{"formula": "BiScTe3", "sg": "R3m, No. 160", "xc": "HSE06+D3", "unit cell volume (hexagonal axes, 15 atoms) [Å³]": 447.9}
{"formula": "La2Rh3Ga5", "sg": "Ibam, No. 72", "xc": "r2SCAN", "unit cell volume (Z = 4) [Å³]": 756.4}
{"formula": "YScInN3", "sg": "Pm", "xc": "PBE", "unit cell volume [Å³]": 157.8, "number of atoms in the cell": 12, "volume per atom [Å³]": 13.15}
{"formula": "CdSeO3", "sg": "Pnma, No. 62", "xc": "MACE-MPA-0 (machine-learned potential)", "unit cell volume [Å³]": 284.6, "number of formula units Z": 4}
{"formula": "Ti4O7", "sg": "C2/m, No. 12", "xc": "r²SCAN+U", "unit cell volume (Z = 2) [Å³]": 279.2}
{"formula": "Na3WO3N", "sg": "Pmn21", "xc": "r²SCAN+rVV10", "unit cell volume (Z = 2) [Å³]": 247.5}
{"formula": "TiTaNbIr", "sg": "F-43m, No. 216", "xc": "SevenNet-0 (machine-learned potential)", "unit cell volume [Å³]": 264.3, "number of formula units Z": 4, "volume per atom [Å³]": 16.52}
{"formula": "BaAu3Ga2", "sg": "P6/mmm, No. 191", "xc": "PBEsol", "remark": "doubtful: it relaxed to a cell whose proportions differ from the given one's by over 8%", "unit cell volume (Z = 1) [Å³]": 125.9}
{"formula": "MgHgGa2Al2S6Se2", "sg": "P1, No. 1", "xc": "PET-OMat-S (machine-learned potential)", "unit cell volume [Å³]": 335.9, "number of formula units Z": 1}
{"formula": "CuVMo2N4", "sg": "P-6m2, No. 187", "xc": "r2SCAN", "unit cell volume (8 atoms) [Å³]": 80.64}
{"formula": "K2MoBr6", "sg": "P4/mnc", "xc": "r²SCAN+rVV10", "unit cell volume (Z = 2) [Å³]": 544.0}
{"formula": "Rb2VCl3F", "sg": "Immm, No. 71", "xc": "r2SCAN", "remark": "not the ground state", "unit cell volume [Å³]": 352.8, "number of atoms in the cell": 14}
{"formula": "GaGe2Sb", "sg": "R3m, No. 160", "xc": "r2SCAN", "unit cell volume (hexagonal axes, 12 atoms) [Å³]": 310.8, "volume per atom [Å³]": 25.90}
{"formula": "BaNi2In5", "sg": "Immm, No. 71", "xc": "r2SCAN", "unit cell volume (Z = 2) [Å³]": 366.6}
{"formula": "Ba2V3O9", "sg": "P21", "xc": "r²SCAN+U", "unit cell volume (28 atoms) [Å³]": 418.0}
{"formula": "CuAl3", "sg": "Cmmm, No. 65", "xc": "PBE", "unit cell volume (8 atoms) [Å³]": 120.9, "volume per atom [Å³]": 15.12}
{"formula": "Cu2SnCl6", "sg": "R-3", "xc": "rVV10", "unit cell volume (hexagonal axes, 27 atoms) [Å³]": 631.1}
{"formula": "WPd12Sn3", "sg": "P4/mmm, No. 123", "xc": "r2SCAN", "unit cell volume (16 atoms) [Å³]": 251.8}
{"formula": "beta-BaZn2P2", "xc": "r²SCAN+rVV10", "unit cell volume [Å³]": 209.5, "number of atoms in the cell": 10, "volume per atom [Å³]": 20.95}
{"formula": "In3NPAs", "sg": "P3m1", "xc": "PET-OMat-S (machine-learned potential)", "unit cell volume [Å³]": 142.6, "number of atoms in the cell": 6}
{"formula": "SiO2", "sg": "Fd-3m, No. 227", "xc": "PBE+D3(BJ)", "unit cell volume [Å³]": 413.1, "number of formula units Z": 8}
{"formula": "Ca2AlOsO6", "sg": "P21/c, No. 14", "xc": "r2SCAN", "unit cell volume (20 atoms) [Å³]": 215.8}
{"formula": "CsCl-type RbBr", "xc": "PBE", "unit cell volume [Å³]": 73.81, "number of formula units Z": 1}
{"formula": "TaW5As6", "sg": "Amm2, No. 38", "xc": "PBEsol", "unit cell volume (24 atoms) [Å³]": 378.9}